First-principles data

According to r2SCAN meta-GGA, NpIn3 (space group Pm-3m, #221) has a cell volume of 99.15 Å³, a number of formula units Z of 1 and a volume per atom of 24.79 Å³.
According to r²SCAN+rVV10, RbPt2In3 (space group P4/nmm) has a cell volume of 300.1 Å³ and a number of atoms in the cell of 12.
At the r2SCAN meta-GGA level, CaSnP2 (space group P3m1, #156) shows a cell volume (4 atoms) of 104.3 Å³.
At the r2SCAN meta-GGA level, Ca3GeO (space group Imma, #74) shows a cell volume (Z = 4) of 417.1 Å³.